{"compound": "Na2Cu(SO4)2", "space_group": "P-1, triclinic", "method": "r²SCAN+U+rVV10", "bulk elastic modulus [GPa]": 39}
{"compound": "ZrCrAu8", "space_group": "P4/m, tetragonal", "method": "DFT-r2SCAN", "remark": "doubtful", "spin polarisation in the vicinity of the Fermi level [%]": 31.79}
{"compound": "Ba2YInS5", "space_group": "Cmc2_1, orthorhombic", "method": "r²SCAN+rVV10", "rms displacement u_rms of In along [100] at T = 298 K [Å]": 0.095, "rms displacement of In along the b axis at 298 K [Å]": 0.129, "u_rms,∥c(In, 298 K) [Å]": 0.109, "rms displacement u_rms of S along [100] at T = 298 K [Å]": 0.097, "rms displacement of S along the b axis at 298 K [Å]": 0.105, "u_rms,∥c(S, 298 K) [Å]": 0.104}
{"compound": "Ra2CuScO4", "space_group": "P4/mmm, tetragonal", "method": "DFT-HSE06", "computed direct gap Eg^dir [eV]": 3.76, "computed band gap including spin-orbit coupling [eV]": 3.53, "computed Eg^dir (with SOC) [eV]": 3.75}